Calculated properties

ordered SnS$_{0.5}$Te$_{0.5}$ (Cm)
functional: PET-MAD-S 1.6 (machine-learned potential)
cell volume (8 atoms): 234.8 Å³

V$_3$Si$_4$Ge$_2$ (C2)
functional: PET-MAD-S 1.6 (machine-learned potential)
cell volume: 234.3 Å³
number of formula units Z: 2